Simulation summary

Formula	Symmetry	Case	Functional	Remark	Result
amorphous Sb55Ga11Se18Te16	-	-	r²SCAN+rVV10	a learned potential made the glass; this method failed its lab check; its conductivities tend to be low	κAF(600 K) 0.154 W m⁻¹ K⁻¹
Sm3MnAlS7	P63	(11-20) surface, ending in Sm over SmS2, from the bulk band edges	r2SCAN	4f levels left out	surface ionization potential (IP) 4.0 eV
hexagonal plutonium	P6_3/mmc	-	r2SCAN	-	reflectance at a wavelength of 450 nm 64 %; reflectance at a wavelength of 550 nm 64 %; reflectance at a wavelength of 633 nm 68 %; reflectance at a wavelength of 650 nm 68 %
tetragonal Tm2MgGe2(100) surface	P4/mbm	-	r2SCAN	-	γ_surf 1.3 J/m2
tetragonal SrZn11	I4_1/amd	Hg_Zn center (site 1 of 3), 1 out of 22	optB88-vdW	-	electronic density of states near the Fermi level (within about 0.4 eV) 0.193 states/eV per atom
trigonal Ti6Nb3Mn12AlSn2	P-3m1	-	r2SCAN	-	crystal density 6.61 g/cm³; cohesive energy per atom 4.12 eV/atom; DOS at EF 0.69 per eV per atom
triclinic K4Co2W2N7	P-1	-	r2SCAN	-	maximum local magnetic moment 2.37 Bohr magnetons; μ_0M_s 0.04 T; energy change from FM to the most stable non-FM ordering -50 meV per magnetic atom
orthorhombic Ni4CdP3	Imm2	-	r2SCAN	-	E_f -0.4 eV/atom
4H-BaSrMn2O6	-	-	HSE06	-	magnitude of the largest Mn magnetic moment within atomic spheres 2.58 Bohr magnetons
orthorhombic BaSr2Pd	Cmcm	Na_Sr center, 1 out of 12	PET-OMat-S (machine-learned potential)	-	energy of substitution 0.3 eV
C	Fd-3m	Mg on C's site next to interstitial C	HSE06	Mg_C–C_i(+2) has rearranged away from the named sites; shallow levels aren't counted	highest charge state in which the defect is stable 2 e
rhombohedral Sr2MnPdO6	R-3	-	HSE06	-	magnitude of the largest Mn magnetic moment within atomic spheres 2.65 Bohr magnetons
tetragonal HfZrPd2Cu2Al2	P-4m2	-	r2SCAN	-	theoretical Eg^SOC 0.00 eV
orthorhombic silver thioarsenate	Pmn2_1	Ni_As center, defect formation energy minimized over growth conditions	r²SCAN with HSE06 band edges	-	defect formation energy ΔHD,q (q = +3, EF = EV) 2.04 eV; defect formation energy ΔHD,q (q = +2, EF = EV) 1.88 eV; defect formation energy ΔHD,q (q = +1, EF = EV) 1.39 eV; defect formation energy ΔHD,q (q = 0, EF = EV) 1.88 eV; defect formation energy ΔHD,q (q = -1, EF = EV) 2.80 eV; defect formation energy ΔHD,q (q = -2, EF = EV) 4.17 eV
In5NP4	R3m	-	HISS	-	effective mass of electrons 0.07 mₑ
tetragonal Cs3WF6	P4/mnc	-	r²SCAN+U	-	magnetic moment per atom 0.3 μB/atom